We ran r2SCAN+U on ZnMn₂CrO₆ (P1) and found that its bulk elastic modulus is 198 GPa.

We ran r2SCAN on W₂AlB₂ (P4/mbm) and found that its bulk elastic modulus is 304 GPa.

We ran r2SCAN on Hf2PdPt3 (P4mm) and found that its bulk elastic modulus is 198 GPa.

When defect chalcopyrite zinc thiogallate (I4̄) is calculated with r2SCAN, the bulk elastic modulus is 51 GPa.

We ran r2SCAN on NdNiGa₂ (Cmmm) and found that its bulk elastic modulus is 98 GPa.

When Al₆P₃AsSb₂ (P3m1) is calculated with PET-OMAD-S (machine-learned potential), the bulk elastic modulus is 67 GPa.

When Ba₂Zn₂Sb₃ (C2/m) is calculated with r2SCAN+rVV10, the bulk elastic modulus is 42 GPa.

When BaTaSbO₆ (P3̄1c) is calculated with r2SCAN, the bulk elastic modulus is 94 GPa.